Simulation summary

| Crystal | Symmetry | System | Theory | Remark | Result |
|---|---|---|---|---|---|
| zinc blende HgSe | F-43m, No. 216 | holes | HSE06 with spin–orbit coupling | - | (S²σ/τ)_max at T = 300 K subject to abs(S) ≥ 100 μV/K 5.2 ×10¹⁰ W/(m K² s); (S²σ/τ)_max at T = 600 K subject to abs(S) ≥ 100 μV/K 21 ×10¹⁰ W/(m K² s) |
| Sr2SnSbP | P21/m, No. 11 | holes | HSE06 with spin–orbit coupling | - | peak thermoelectric power factor per relaxation time at 300 K 9.9 ×10¹⁰ W/(m K² s); peak thermoelectric power factor per relaxation time at 600 K 18 ×10¹⁰ W/(m K² s); peak thermoelectric power factor per relaxation time at 900 K 22 ×10¹⁰ W/(m K² s) |
| YRhTeO6 | P-31c | electrons | r2SCAN with spin–orbit coupling | The electrons are so heavy that they may hop rather than move in bands, which the calculation assumes | peak thermoelectric power factor per relaxation time at 300 K 18 ×10¹⁰ W/(m K² s); peak thermoelectric power factor per relaxation time at 600 K 22 ×10¹⁰ W/(m K² s); peak thermoelectric power factor per relaxation time at 900 K 22 ×10¹⁰ W/(m K² s) |
| B2 BaS | - | holes | HSE06 with spin–orbit coupling | - | peak thermoelectric power factor per relaxation time at 300 K 21 ×10¹⁰ W/(m K² s); peak thermoelectric power factor per relaxation time at 600 K 64 ×10¹⁰ W/(m K² s); peak thermoelectric power factor per relaxation time at 900 K 110 ×10¹⁰ W/(m K² s) |
| InPS4 | I-4, No. 82 | electrons | r2SCAN with spin–orbit coupling | - | peak thermoelectric power factor per relaxation time at 300 K 12 ×10¹⁰ W/(m K² s); peak thermoelectric power factor per relaxation time at 600 K 27 ×10¹⁰ W/(m K² s); peak thermoelectric power factor per relaxation time at 900 K 35 ×10¹⁰ W/(m K² s) |
| CaSb2Te4 | R-3m, No. 166 | electrons | HSE06 with spin–orbit coupling | - | (S²σ/τ)_max at T = 300 K subject to abs(S) ≥ 100 μV/K 2.2 ×10¹⁰ W/(m K² s); (S²σ/τ)_max at T = 600 K subject to abs(S) ≥ 100 μV/K 6.1 ×10¹⁰ W/(m K² s) |
| InAlN2 | Pmc21, No. 26 | electrons | HSE06 with spin–orbit coupling | - | peak thermoelectric power factor per relaxation time at 300 K 1.9 ×10¹⁰ W/(m K² s); peak thermoelectric power factor per relaxation time at 600 K 5.2 ×10¹⁰ W/(m K² s); peak thermoelectric power factor per relaxation time at 900 K 9.4 ×10¹⁰ W/(m K² s) |
| SmAlGe | I41md, No. 109 | holes | HSE06 | - | peak thermoelectric power factor per relaxation time at 300 K 19 ×10¹⁰ W/(m K² s); peak thermoelectric power factor per relaxation time at 600 K 55 ×10¹⁰ W/(m K² s); peak thermoelectric power factor per relaxation time at 900 K 81 ×10¹⁰ W/(m K² s) |
| TbAs | Fm-3m | holes | r2SCAN with spin–orbit coupling | The undoped crystal's own electrons and holes change the coefficient by 10 μV/K or more up to 10²⁰ per cm³ at 300 K, up to 10²¹ at 600 K and up to 10²¹ at 900 K, and the second set's often at heavier doping and lower temperature too. Those values, of which some even have their sign reversed, hang on the overlap, and on giving electrons and holes the same relaxation time. r2SCAN can close a real gap. In the DFT code and without spin-orbit coupling, HSE06 gives these bands no gap | peak thermoelectric power factor per relaxation time at 300 K 1.0 ×10¹⁰ W/(m K² s); peak thermoelectric power factor per relaxation time at 600 K 4.0 ×10¹⁰ W/(m K² s); peak thermoelectric power factor per relaxation time at 900 K 8.3 ×10¹⁰ W/(m K² s) |
| monoclinic RbTaO3 | - | holes | r2SCAN with spin–orbit coupling | The holes are so heavy that they may hop rather than move in bands, which the calculation assumes | peak thermoelectric power factor per relaxation time at 300 K 4.9 ×10¹⁰ W/(m K² s); peak thermoelectric power factor per relaxation time at 600 K 5.1 ×10¹⁰ W/(m K² s); peak thermoelectric power factor per relaxation time at 900 K 6.3 ×10¹⁰ W/(m K² s) |
| Rh2(SO4)3 | R-3, No. 148 | electrons | HSE06 with spin–orbit coupling | The electrons are so heavy that they may hop rather than move in bands, which the calculation assumes | peak thermoelectric power factor per relaxation time at 300 K 11 ×10¹⁰ W/(m K² s); peak thermoelectric power factor per relaxation time at 600 K 11 ×10¹⁰ W/(m K² s); peak thermoelectric power factor per relaxation time at 900 K 9.7 ×10¹⁰ W/(m K² s) |
| BaAs2P | C2/m, No. 12 | electrons | HSE06 with spin–orbit coupling | - | (S²σ/τ)_max at T = 300 K subject to abs(S) ≥ 100 μV/K 4.6 ×10¹⁰ W/(m K² s); (S²σ/τ)_max at T = 600 K subject to abs(S) ≥ 100 μV/K 12 ×10¹⁰ W/(m K² s); (S²σ/τ)_max at T = 900 K subject to abs(S) ≥ 100 μV/K 33 ×10¹⁰ W/(m K² s) |
| Ga2S3 | I41md | holes | HSE06 with spin–orbit coupling | - | peak thermoelectric power factor per relaxation time at 300 K 13 ×10¹⁰ W/(m K² s); peak thermoelectric power factor per relaxation time at 600 K 33 ×10¹⁰ W/(m K² s); peak thermoelectric power factor per relaxation time at 900 K 44 ×10¹⁰ W/(m K² s) |
| AgRh(SO4)2 | C2/m | electrons | r2SCAN with spin–orbit coupling | - | peak thermoelectric power factor per relaxation time at 300 K 23 ×10¹⁰ W/(m K² s); peak thermoelectric power factor per relaxation time at 600 K 39 ×10¹⁰ W/(m K² s); peak thermoelectric power factor per relaxation time at 900 K 44 ×10¹⁰ W/(m K² s) |
| ZrTi2O6 | Cm, No. 8 | holes | HSE06 with spin–orbit coupling | - | peak thermoelectric power factor per relaxation time at 300 K 26 ×10¹⁰ W/(m K² s); peak thermoelectric power factor per relaxation time at 600 K 33 ×10¹⁰ W/(m K² s); peak thermoelectric power factor per relaxation time at 900 K 35 ×10¹⁰ W/(m K² s) |
| Te2O5 | P21, No. 4 | holes | r2SCAN with spin–orbit coupling | - | peak thermoelectric power factor per relaxation time at 300 K 9.7 ×10¹⁰ W/(m K² s); peak thermoelectric power factor per relaxation time at 600 K 17 ×10¹⁰ W/(m K² s); peak thermoelectric power factor per relaxation time at 900 K 22 ×10¹⁰ W/(m K² s) |
| double perovskite NaCa2IO6 | - | electrons | HSE06 with spin–orbit coupling | - | peak thermoelectric power factor per relaxation time at 300 K 3.2 ×10¹⁰ W/(m K² s); peak thermoelectric power factor per relaxation time at 600 K 8.5 ×10¹⁰ W/(m K² s); peak thermoelectric power factor per relaxation time at 900 K 14 ×10¹⁰ W/(m K² s) |
| laurionite-type Ba(OH)I | - | holes | HSE06 with spin–orbit coupling | - | peak thermoelectric power factor per relaxation time at 300 K 11 ×10¹⁰ W/(m K² s); peak thermoelectric power factor per relaxation time at 600 K 25 ×10¹⁰ W/(m K² s); peak thermoelectric power factor per relaxation time at 900 K 33 ×10¹⁰ W/(m K² s) |
| LiCl·H2O | Cmcm, No. 63 | holes | HSE06 with spin–orbit coupling | - | peak thermoelectric power factor per relaxation time at 300 K 28 ×10¹⁰ W/(m K² s); peak thermoelectric power factor per relaxation time at 600 K 45 ×10¹⁰ W/(m K² s); peak thermoelectric power factor per relaxation time at 900 K 50 ×10¹⁰ W/(m K² s) |
| Ca2BN2F | Pnma | electrons | HSE06 with spin–orbit coupling | - | peak thermoelectric power factor per relaxation time at 300 K 8.8 ×10¹⁰ W/(m K² s); peak thermoelectric power factor per relaxation time at 600 K 28 ×10¹⁰ W/(m K² s); peak thermoelectric power factor per relaxation time at 900 K 46 ×10¹⁰ W/(m K² s) |
| C4H6ClLiN2 | Pca21, No. 29 | holes | r2SCAN with spin–orbit coupling | - | peak thermoelectric power factor per relaxation time at 300 K 13 ×10¹⁰ W/(m K² s); peak thermoelectric power factor per relaxation time at 600 K 16 ×10¹⁰ W/(m K² s); peak thermoelectric power factor per relaxation time at 900 K 15 ×10¹⁰ W/(m K² s) |
| Tl2CdSnTe4 | I-42m, No. 121 | holes | HSE06 with spin–orbit coupling | - | peak thermoelectric power factor per relaxation time at 300 K 3.3 ×10¹⁰ W/(m K² s); peak thermoelectric power factor per relaxation time at 600 K 8.1 ×10¹⁰ W/(m K² s); peak thermoelectric power factor per relaxation time at 900 K 14 ×10¹⁰ W/(m K² s) |
| Sr2TaO3N | Cmcm, No. 63 | electrons | HSE06 with spin–orbit coupling | - | peak thermoelectric power factor per relaxation time at 300 K 9.6 ×10¹⁰ W/(m K² s); peak thermoelectric power factor per relaxation time at 600 K 18 ×10¹⁰ W/(m K² s); peak thermoelectric power factor per relaxation time at 900 K 27 ×10¹⁰ W/(m K² s) |
| AgSbTeO6 | P-31c, No. 163 | holes | HSE06 with spin–orbit coupling | - | peak thermoelectric power factor per relaxation time at 300 K 49 ×10¹⁰ W/(m K² s); peak thermoelectric power factor per relaxation time at 600 K 60 ×10¹⁰ W/(m K² s); peak thermoelectric power factor per relaxation time at 900 K 60 ×10¹⁰ W/(m K² s) |
| DyBi2O4Cl | P4/mmm, No. 123 | holes | r2SCAN with spin–orbit coupling | - | peak thermoelectric power factor per relaxation time at 300 K 13 ×10¹⁰ W/(m K² s); peak thermoelectric power factor per relaxation time at 600 K 37 ×10¹⁰ W/(m K² s); peak thermoelectric power factor per relaxation time at 900 K 54 ×10¹⁰ W/(m K² s) |
| Rb2CdO2 | Pbcn | electrons | HSE06 with spin–orbit coupling | - | peak thermoelectric power factor per relaxation time at 300 K 2.6 ×10¹⁰ W/(m K² s); peak thermoelectric power factor per relaxation time at 600 K 7.1 ×10¹⁰ W/(m K² s); peak thermoelectric power factor per relaxation time at 900 K 13 ×10¹⁰ W/(m K² s) |
| ZnRh2O4 | Fd-3m, No. 227 | electrons | r2SCAN with spin–orbit coupling | - | peak thermoelectric power factor per relaxation time at 300 K 18 ×10¹⁰ W/(m K² s); peak thermoelectric power factor per relaxation time at 600 K 48 ×10¹⁰ W/(m K² s); peak thermoelectric power factor per relaxation time at 900 K 79 ×10¹⁰ W/(m K² s) |
| LuGaO3 | P63cm, No. 185 | electrons | r2SCAN with spin–orbit coupling | - | peak thermoelectric power factor per relaxation time at 300 K 2.4 ×10¹⁰ W/(m K² s); peak thermoelectric power factor per relaxation time at 600 K 7.0 ×10¹⁰ W/(m K² s); peak thermoelectric power factor per relaxation time at 900 K 13 ×10¹⁰ W/(m K² s) |
| YAuGe | P63mc, No. 186 | holes | HSE06 with spin–orbit coupling | - | peak thermoelectric power factor per relaxation time at 300 K 0.99 ×10¹⁰ W/(m K² s); peak thermoelectric power factor per relaxation time at 600 K 4.1 ×10¹⁰ W/(m K² s); peak thermoelectric power factor per relaxation time at 900 K 9.1 ×10¹⁰ W/(m K² s) |